r²SCAN+D3(BJ) gives TiAs$_2$O$_6$ClF [P3, #143] a unit cell volume of 175.6 Å³ and a number of atoms in the cell of 11.